First-principles data

With r2SCAN, we obtain for Sn4MnNi3La2 (space group P-4m2) (remark: not the ground state) a total magnetic moment per formula unit of 4.01 μB.

Calculations on ZnEuSbF (space group P4/nmm) with r2SCAN (remark: other calculations of this phase find no net moment) yield a total magnetic moment per formula unit of 6.96 μB.

With PBEsol, we obtain for Au6Pd2Cr (space group C2/m) (remark: other calculations of this phase find no net moment) a total magnetic moment per formula unit of 3.83 μB.

With PBEsol+SOC, we obtain for Cu2Co2PtNi (space group P4/mmm) (remark: another spin order may be lower) a total magnetic moment per formula unit of 3.95 μB.

Calculations on RuFrF6 (space group R-3m) with optB86b-vdW (remark: other calculations of this phase find no net moment) yield a total magnetic moment per formula unit of 3.00 μB.

With r2SCAN, we obtain for V6O11 (space group P-1) a total magnetic moment per formula unit of 8.00 μB.

With r2SCAN+rVV10, we obtain for Sn2Se3 (tin sesquiselenide) (space group R-3m) a total magnetic moment per formula unit of 0.00 μB.

Calculations on Fe3C4 (space group Fd-3m) with PBEsol (remark: another spin order may be lower) yield a total magnetic moment per formula unit of 2.87 μB.

Calculations on Pa3Ta (space group Pm-3m) with PBE yield a total magnetic moment per formula unit of 0.00 μB.

Calculations on PtPd3Co4 (space group I4/mmm) with r2SCAN (remark: another spin order may be lower) yield a total magnetic moment per formula unit of 9.90 μB.

With WC, we obtain for CoRuBaO5 (space group C2/c) (remark: doubtful; another spin order may be lower) a total magnetic moment per formula unit of 1.72 μB.

Calculations on Mn4Ta2GeSi (space group P4/mmm) with LDA yield a total magnetic moment per formula unit of 0.00 μB.

Calculations on CdAgTlSe2 (space group P2/m) with r2SCAN+rVV10 yield a total magnetic moment per formula unit of 0.00 μB.

Calculations on Cu2SnGeO6 (space group R3) with LDA (remark: another spin order may be lower) yield a total magnetic moment per formula unit of 2.0 μB.

With r2SCAN, we obtain for TlCoK2H6 (space group Fm-3m) a total magnetic moment per formula unit of 0.00 μB.

With PBEsol, we obtain for SnAg2Mn (space group Fm-3m) (remark: another spin order may be lower) a total magnetic moment per formula unit of 4.14 μB.

Calculations on D019 Mn3Ge with r2SCAN yield a total magnetic moment per formula unit of 2.6 μB.

Calculations on NpCu2Ge2 (space group I4/mmm) with r2SCAN yield a total magnetic moment per formula unit of 0.00 μB.

With HSE06+D3, we obtain for CdInGaTe4 (space group I-4) a total magnetic moment per formula unit of 0.00 μB.

With r2SCAN, we obtain for AlTa5C6 (space group C2/m) a total magnetic moment per formula unit of 0.00 μB.

Calculations on CoNiS4 (space group P2/m) with r2SCAN+rVV10 yield a total magnetic moment per formula unit of 0.00 μB.

With r2SCAN+rVV10, we obtain for SnIn2Se4 (space group C2/m) a total magnetic moment per formula unit of 0.00 μB.

With PBE, we obtain for Pb2TiRuO6 (space group Pmm2) (remark: another spin order may be lower) a total magnetic moment per formula unit of 0.99 μB.

Calculations on SnPr3 (space group Pm-3m) with LDA+U (remark: other calculations of this phase find no net moment) yield a total magnetic moment per formula unit of 9.14 μB.

With r2SCAN+U, we obtain for PuLiRb2Cl6 (space group Fm-3m) a total magnetic moment per formula unit of 5.0 μB.

Calculations on MnTi16Sn3O40 (space group P1) with r2SCAN (remark: the magnetic order is undecided) yield a total magnetic moment per formula unit of 3.0 μB.

Calculations on half-Heusler lanthanum platinum bismuthide (space group F-43m) with r2SCAN+rVV10 yield a total magnetic moment per formula unit of 0.00 μB.

Calculations on MgSrLiNaF6 (space group Pc) with r2SCAN yield a total magnetic moment per formula unit of 0.00 μB.

Calculations on LiPdSn4 (space group I4/mcm) with r2SCAN yield a total magnetic moment per formula unit of 0.00 μB.

Calculations on PtLaH5 (space group Pmc21) with r2SCAN yield a total magnetic moment per formula unit of 0.00 μB.

Calculations on In3La5Ba (space group P-62m) with r2SCAN yield a total magnetic moment per formula unit of 1.92 μB.

With r2SCAN, we obtain for Ho5CuS4 (space group I4/m) (remark: 4f moments left out) a total magnetic moment per formula unit of 0.00 μB.